Calculated properties

Na₃PaU₂N₆ (No. 12) by r²SCAN shifted to the HSE06 gap → onset of direct absorption at 1 per μm 3.08 eV, computed onset above band gap 0.08 eV, onset of direct absorption at 10 per μm 3.47 eV, direct absorption at 589 nm 0.00 per μm, efficiency of an ideal solar cell 0.5 μm thick by direct absorption 3.5 %
RbTl2F8 (C2/m) by r²SCAN shifted to the HSE06 gap → onset of direct absorption at 1 per μm 3.23 eV, computed onset above band gap 0.20 eV, onset of direct absorption at 10 per μm 3.71 eV, direct absorption at 589 nm 0.00 per μm, efficiency of an ideal solar cell 0.5 μm thick by direct absorption 2.5 %
WO(P₂O₇) (No. 62) by r²SCAN shifted to the HSE06 gap → onset of direct absorption at 1 per μm 3.55 eV, computed onset above band gap 0.01 eV, direct absorption at 589 nm 0.00 per μm, efficiency of an ideal solar cell 0.5 μm thick by direct absorption 1.0 %
K₃ICl₂ (No. 164) by r²SCAN+rVV10 shifted to the HSE06 gap → onset of direct absorption at 1 per μm 5.03 eV, computed onset above band gap 0.25 eV, onset of direct absorption at 10 per μm 6.29 eV, direct absorption at 589 nm 0.00 per μm, efficiency of an ideal solar cell 0.5 μm thick by direct absorption 0.0 %
RbAgMg2F6 (P4/mmm) by r²SCAN shifted to the HSE06 gap → onset of direct absorption at 1 per μm 6.20 eV, computed onset above band gap 0.84 eV, onset of direct absorption at 10 per μm 7.60 eV, direct absorption at 589 nm 0.00 per μm, efficiency of an ideal solar cell 0.5 μm thick by direct absorption 0.0 %
KGa2VO6 (C2/c) by r²SCAN shifted to the HSE06 gap → onset of direct absorption at 1 per μm 4.77 eV, computed onset above band gap 0.19 eV, onset of direct absorption at 10 per μm 5.04 eV, direct absorption at 589 nm 0.00 per μm, efficiency of an ideal solar cell 0.5 μm thick by direct absorption 0.0 %
Sb(CH3)(N3)2 (P-1) by r²SCAN+rVV10 shifted to the HSE06 gap → onset of direct absorption at 1 per μm 3.88 eV, computed onset above band gap 0.20 eV, onset of direct absorption at 10 per μm 4.11 eV, direct absorption at 589 nm 0.00 per μm, efficiency of an ideal solar cell 0.5 μm thick by direct absorption 0.1 %
C₂₄H₂₆N₆O₄ (No. 2) by r²SCAN+rVV10 shifted to the HSE06 gap → onset of direct absorption at 1 per μm 4.06 eV, computed onset above band gap 0.04 eV, onset of direct absorption at 10 per μm 4.08 eV, direct absorption at 589 nm 0.00 per μm, efficiency of an ideal solar cell 0.5 μm thick by direct absorption 0.0 %
NaCaUCl₆ (No. 163) by r²SCAN+U shifted to the HSE06 gap → onset of direct absorption at 1 per μm 3.17 eV, computed onset above band gap 0.01 eV, onset of direct absorption at 10 per μm 3.59 eV, direct absorption at 589 nm 0.00 per μm, efficiency of an ideal solar cell 0.5 μm thick by direct absorption 2.8 %
YCoF₅ (No. 15) by r²SCAN+U shifted to the HSE06 gap → onset of direct absorption at 1 per μm 6.59 eV, computed onset above band gap 1.45 eV, onset of direct absorption at 10 per μm 7.29 eV, direct absorption at 589 nm 0.00 per μm, efficiency of an ideal solar cell 0.5 μm thick by direct absorption 0.0 %
Rb₂ThBr₄Cl₂ (No. 12) by r²SCAN+rVV10 shifted to the HSE06 gap → onset of direct absorption at 1 per μm 5.61 eV, computed onset above band gap 0.25 eV, onset of direct absorption at 10 per μm 5.79 eV, direct absorption at 589 nm 0.00 per μm, efficiency of an ideal solar cell 0.5 μm thick by direct absorption 0.0 %
scotlandite (PbSO₃) by r²SCAN shifted to the HSE06 gap with spin–orbit coupling → onset of direct absorption at 1 per μm 3.86 eV, computed onset above band gap 0.00 eV, onset of direct absorption at 10 per μm 4.30 eV, direct absorption at 589 nm 0.00 per μm, efficiency of an ideal solar cell 0.5 μm thick by direct absorption 0.1 %
NaBi₃O₂(PO₄)₂ (No. 1) by r²SCAN shifted to the HSE06 gap → onset of direct absorption at 1 per μm 4.73 eV, computed onset above band gap 0.10 eV, onset of direct absorption at 10 per μm 5.39 eV, direct absorption at 589 nm 0.00 per μm, efficiency of an ideal solar cell 0.5 μm thick by direct absorption 0.0 %
C₁₄H₂₀BN (No. 11) by r²SCAN+rVV10 shifted to the HSE06 gap → onset of direct absorption at 1 per μm 3.77 eV, computed onset above band gap 0.14 eV, onset of direct absorption at 10 per μm 3.86 eV, direct absorption at 589 nm 0.00 per μm, efficiency of an ideal solar cell 0.5 μm thick by direct absorption 0.4 %
C₁₂H₁₃N₃O₂S (No. 2) by r²SCAN+rVV10 shifted to the HSE06 gap → onset of direct absorption at 1 per μm 4.03 eV, computed onset above band gap 0.27 eV, onset of direct absorption at 10 per μm 4.09 eV, direct absorption at 589 nm 0.00 per μm, efficiency of an ideal solar cell 0.5 μm thick by direct absorption 0.0 %
Ra₂AlCmO₅ (No. 11) by r²SCAN shifted to the HSE06 gap → onset of direct absorption at 1 per μm 4.25 eV, computed onset above band gap 0.40 eV, onset of direct absorption at 10 per μm 5.55 eV, direct absorption at 589 nm 0.00 per μm, efficiency of an ideal solar cell 0.5 μm thick by direct absorption 0.0 %